Task: estimate the r2SCAN+rVV10 result for Ag3PS4 (C2).
Answer: magnetization M 0.00 Bohr magnetons per atom

Q: What does r2SCAN+U give for monoclinic Cu2ZnNiO5 (P2/m, #10) (remark: the magnetic order is undecided)?
A: The magnetization M is 0.06 Bohr magnetons per atom.

Task: estimate the r²SCAN result for LaNiAuSi2 (I-4m2).
Answer: elastic stiffness constant C11 199 GPa, elastic stiffness constant C12 67.9 GPa, elastic stiffness constant C13 97.1 GPa, elastic stiffness constant C33 204 GPa, elastic stiffness constant C44 76.1 GPa and elastic stiffness constant C66 50.4 GPa

Task: estimate the r²SCAN result for monoclinic Cu3AgIn (C2/m, #12).
Answer: E_f 0.04 eV atom⁻¹

Task: estimate the r2SCAN+rVV10 result for RbTlSrCl6 (P-31c).
Answer: electron band mass 2.00 m_e

Task: estimate the GGA-PBEsol result for tetragonal Ga6P2As3Sb (P-4m2, #115) (+1% biaxial strain in the (001) plane).
Answer: lowest zone-centre optic mode frequency (negative when imaginary) 46.41 cm-1

Q: What does r2SCAN+rVV10 shifted to the HSE06 gap give for triclinic C16H8F6O6S2 (P-1, #2)?
A: The index of refraction at 49° to the b-axis for a wavelength of 589 nm is 1.54, the refractive index (589 nm, nearly ⊥ ab plane) is 1.99 and the 589 nm refractive index along an indicatrix axis inclined at 35° to a is 2.20.

Q: What does PBEsol+DMFT give for tetragonal NbRu?
A: The largest long-lived d-shell local moment in the paramagnetic state is 0.130 μ_B, the maximum short-time (τ = 0) d-shell moment is 1.722 μ_B and the mass enhancement m*/m is 1.164.

Q: What does r²SCAN give for monoclinic Sr2CaSn8 (C2/m, #12)?
A: The Drude plasma frequency is 3.12 eV, the RMS Fermi velocity is 6.05 ×10⁵ m/s, the ρ0 × λ is 32.4 ×10⁻¹⁶ Ω m², the ħω_p,min is 2.73 eV, the largest principal plasma frequency is 3.68 eV and the resistivity–mean free path product along the best axis is 23.4 ×10⁻¹⁶ Ω m².

Task: estimate the r²SCAN result for Na2ZnCl2F2 (C2/m).
Answer: energy offset between the first and second valence bands 0.22 eV

Task: estimate the r²SCAN result for the a-SiO2/IrTa interface (remark: a learned potential made the glass).
Answer: effective work function 4.232 eV and metal work function after separation from the dielectric 4.195 eV

Task: estimate the r2SCAN shifted to the HSE06 gap result for rhombohedral Ta8O13(SO4)8 (R-3, #148).
Answer: calculated offset of the absorption onset above the band gap 0.03 eV, E_onset (direct absorption, α = 10/μm) 5.01 eV, linear absorption coefficient (direct transitions, 589 nm) 0.00 per μm and ideal solar conversion efficiency of a 0.5 micron thick PV cell without phonon-assisted absorption 4.4 %